First-principles data

We ran rVV10 on GaS in No. 8 and found that its unit cell volume is 178.7 Å³ and its number of atoms in the cell is 8.
We ran GGA-PBE on Mn3Co3Sn2 in No. 99 (remark: not the ground state) and found that its unit cell volume is 112.5 Å³ and its number of formula units Z is 1.